Computed values

hexagonal Re(0001) grown on SiO2(100) [P4_12_12], coincidence cell 4; r2SCAN+rVV10; closest atomic contact across the interface: 2.01 Å